Fe2Ni (Fm-3m) was studied in LDA (remark: another spin order may be lower), where its net magnetic moment equals 6.02 μB per formula unit.